Computed values

Hf3P2 (P-3m1) was studied in r²SCAN, where its enthalpy of formation equals -1.0 eV atom⁻¹.
1T-PdS2 (P-3m1) was studied in r2SCAN+rVV10, where its enthalpy of formation equals -0.2 eV atom⁻¹. When PdS2 (Pbca) is measured, the formation enthalpy is -19 kcal/mol.